Calculated properties

Task: estimate the PBEsol result for Pb2HfSnO6 (Pmm2).
Answer: cell volume (Z = 1) 139.2 Å³

Q: What does PBEsol give for PtNi3S6 (R3)?
A: The volume of the unit cell (hexagonal axes, Z = 3) is 450.8 Å³.

Q: What does WC give for titanium dioxide (P6_3/mmc)?
A: The unit cell volume (Z = 4) is 288.6 Å³.

Q: What does r2SCAN give for CaPd5As2 (Immm)?
A: The volume of the unit cell (16 atoms) is 279.8 Å³ and the volume per atom is 17.49 Å³.

Q: What does HSE06 give for PtPd5 (Cmmm)?
A: The unit-cell volume is 179.3 Å³, the number of atoms in the cell is 12 and the volume per atom is 14.94 Å³.

Task: estimate the PBEsol result for Ba2TiOF6 (Cc).
Answer: cell volume 608.2 Å³ and number of formula units Z 4

Task: estimate the PBE result for Li8IrO6 (P63cm).
Answer: volume of the unit cell 295.7 Å³ and number of formula units Z 2

Task: estimate the PET-OMat-S (machine-learned potential) result for CoNiGeSi (Pmn2_1).
Answer: unit-cell volume 101.5 Å³ and number of formula units Z 2

Task: estimate the r2SCAN+rVV10 result for AgGaGeSe4 (I-4).
Answer: volume of the unit cell (14 atoms) 347.6 Å³ and volume per atom 24.83 Å³

Q: What does optB88-vdW give for SrAuBi (P6_3/mmc)?
A: The conventional cell volume is 182.0 Å³ and the number of formula units Z is 2.

Task: estimate the r2SCAN+rVV10 result for Sr2C3ON4(CO3) (P1).
Answer: volume of the conventional unit cell 165.2 Å³ and number of formula units Z 1

Task: estimate the r2SCAN result for RbNaZn2As2 (P-3m1).
Answer: volume of the unit cell 148.6 Å³, number of formula units Z 1 and volume per atom 24.76 Å³

Task: estimate the r2SCAN result for Fe2Pd8Al (C2/m).
Answer: conventional cell volume 317.3 Å³ and number of formula units Z 2

Q: What does LAK give for dimanganese nitride (P6_3/mmc)?
A: The unit cell volume is 53.59 Å³ and the number of formula units Z is 2.

Task: estimate the MACE-MPA-0 (machine-learned potential) result for Pt (Fm-3m).
Answer: volume of the conventional unit cell (4 atoms) 62.88 Å³

Q: What does r2SCAN give for Cs2NaPu3O12 (R-3m)?
A: The volume of the unit cell (hexagonal axes, Z = 3) is 983.3 Å³.

Q: What does PBEsol give for Mn6GaAl (Cmmm)?
A: The cell volume is 191.1 Å³ and the number of formula units Z is 2.

Q: What does PET-OMat-S (machine-learned potential) give for CoBi (P6_3/mmc)?
A: The volume of the unit cell is 75.92 Å³ and the number of atoms in the cell is 4.

Task: estimate the r2SCAN+rVV10 result for Na2Sn2Se3 (I2_13).
Answer: volume of the conventional unit cell 740.0 Å³ and number of formula units Z 4

Q: What does SevenNet-0 (machine-learned potential) give for InAlO3 (P6_3/mmc)?
A: The cell volume V is 112.6 Å³ and the number of formula units Z is 2.

Task: estimate the r2SCAN result for ScCuSn (F-43m).
Answer: unit cell volume 237.8 Å³ and number of atoms in the cell 12

Q: What does PET-OMat-S (machine-learned potential) give for Cu4VO4 (I-4)?
A: The cell volume (Z = 2) is 209.9 Å³.

Task: estimate the GFN1-xTB (tight binding) result for W3VS8 (Pmm2).
Answer: unit cell volume 198.3 Å³ and number of formula units Z 1

Q: What does SOGGA give for MgAg2Al2 (P-1)?
A: The unit cell volume (Z = 1) is 85.20 Å³.